Calculated properties

Ni$_3$FeLa$_2$As$_4$ (space group P-4m2, tetragonal) / r²SCAN / largest spin moment within a sphere: 2.69 μB